DFT results

Calculations on the Pd 3d5/2 photoelectron line of vysotskite (PdS) in P4$_2$/m with HSE06 yield a binding energy from the valence band top of 333.78 eV. With r2SCAN, we obtain for Zn$_2$AlAsO$_6$ in C2/c (temp. 300 K) a lattice thermal conductivity of 11 W/(m K), an isotopically pure lattice thermal conductivity of 11 W/(m K), a lattice thermal conductivity in 100 nm grains of 5.6 W/(m K), a lattice thermal diffusivity of 3.9 mm²/s, an isochoric heat capacity of 2.91 MJ/(m³ K) and a heat capacity weighted anharmonic linewidth percent of frequency of 1.5. Calculations on GdSc$_3$O$_6$ in P2$_1$/m with r2SCAN yield a formation energy of -3.8 eV per atom. Calculations on V$_2$FePt$_3$(010) surface in Cmmm (film 17.0 angstroms in thickness) with PBEsol+DMFT (remark: not the ground state) yield a largest lasting moment of a d shell in the paramagnet of 2.200 μB and a largest instantaneous moment of a d shell of 2.737 μB. With r2SCAN+rVV10 with HSE06 band edges, we obtain for P2$_1$/c As$_2$Se$_3$(010) covered by Pm$\bar{3}$m AuZn(110) (remark: this method failed a lab check: a barrier's change between two metals on one substrate) an electron barrier of 1.06 eV and a hole barrier of 0.901 eV. Calculations on ScTe in Fm$\bar{3}$m with r2SCAN+rVV10 yield a plasma frequency along a of 5.19 eV, a plasma frequency along b of 5.19 eV, a plasma frequency along c of 5.19 eV and a highest plasma frequency of any direction of 5.19 eV. With r2SCAN+D3(BJ), we obtain for a sheet of BiSb5Se6Te3 in Cm (2 layers) a cleavage energy of 0.3 J/m². With r2SCAN, we obtain for YbFe$_2$ in P6$_3$/mmc a net magnetic moment of 0.0 μB per atom.